First-principles data

Task: estimate the r²SCAN and r²SCAN+rVV10 result for AlPSe4 (C2/c).
Answer: optical permittivity ε_opt 5.12, ionic part of the relative permittivity 1.25, RI 2.26, optical birefringence 0.384, normal-incidence reflectivity from ε∞ 0.150 and clamped-ion polarisability 23.2 Å³ per formula unit